Within r2SCAN meta-GGA, ZrPtGa in No. 190 is found to have a conventional cell volume (Z = 6) of 315.9 Å³ and a volume per atom of 17.55 Å³. Within MACE-MPA-0+D3(BJ) (machine-learned potential), lanthanum yttrium sulfide in No. 156 is found to have a conventional cell volume of 122.4 Å³, a number of atoms in the cell of 5 and a volume per atom of 24.49 Å³. Within r2SCAN meta-GGA, CoPd7Ga4 in No. 6 is found to have a conventional cell volume of 172.1 Å³, a number of formula units Z of 1 and a volume per atom of 14.34 Å³. ordered LaZr0.5Ti0.5Ge in No. 115 was studied in DFT (PBEsol), where its conventional cell volume equals 140.4 Å³ and its number of atoms in the cell equals 6. Within SCAN+rVV10, Zr2TiSe6 in P-31m is found to have a conventional cell volume (Z = 1) of 220.9 Å³. 1T-NbSe2 in P-3m1 was studied in r2SCAN+rVV10, where its conventional cell volume (3 atoms) equals 66.06 Å³ and its volume per atom equals 22.02 Å³. Within r2SCAN meta-GGA, NaAuF6 in R-3 is found to have a conventional cell volume (hexagonal axes) of 312.2 Å³ and a number of formula units Z of 3. NaH2Cl3 in No. 11 was studied in r2SCAN+rVV10, where its conventional cell volume equals 241.3 Å³ and its number of formula units Z equals 2. Within PBE0, ordered SrHf0.75Ti0.25O3 in No. 2 is found to have a conventional cell volume of 263.8 Å³ and a number of atoms in the cell of 20. Within optPBE-vdW, BaLaTi2O6 in No. 123 is found to have a conventional cell volume of 127.6 Å³, a number of atoms in the cell of 10 and a volume per atom of 12.76 Å³. Within rigid-ion Morse (force field), MgZr2O5 in No. 63 is found to have a conventional cell volume (32 atoms) of 442.0 Å³. Tl2PdF5 in No. 123 was studied in r2SCAN meta-GGA, where its conventional cell volume equals 152.8 Å³ and its number of formula units Z equals 1. Within vdW-DF2, Ga2Sn2S5 in No. 33 is found to have a conventional cell volume of 973.4 Å³ and a number of formula units Z of 4. Within r2SCAN+U, MgCoSn2V3(PO4)6 in P1 is found to have a conventional cell volume of 473.6 Å³ and a number of atoms in the cell of 37. Within rev-vdW-DF2, ordered Hf0.75Zr0.25S2 in No. 10 is found to have a conventional cell volume of 275.0 Å³ and a number of atoms in the cell of 12. Ta2NbW5 in Pmm2 was studied in PET-OMAD-S (machine-learned potential), where its conventional cell volume equals 133.1 Å³, its number of formula units Z equals 1 and its volume per atom equals 16.63 Å³.